Calculated properties

Task: estimate the PBE0 result for the silver lutetium gallium selenide Ag$_2$LuGaSe$_4$ in I-4, tetragonal.
Answer: volume of the conventional unit cell (16 atoms) 439.4 Å³

Q: What does r2SCAN meta-GGA give for B$_3$NTi$_3$ in Cmcm, orthorhombic?
A: The volume of the conventional unit cell is 263.5 Å³ and the number of formula units Z is 4.

Q: What does HSE06 hybrid DFT give for the cesium vanadium nitride CsVN$_2$ in Fd-3m, cubic?
A: The volume of the conventional unit cell (32 atoms) is 567.6 Å³.

Task: estimate the r²SCAN+rVV10 result for the potassium gold titanium selenide KAu$_3$TiSe$_4$ in P-43m, cubic.
Answer: volume of the conventional unit cell (Z = 1) 245.3 Å³